revPBE gives cubic Li2Pd3B (space group #212) a conventional cell volume of 323.5 Å³ and a number of atoms in the cell of 24.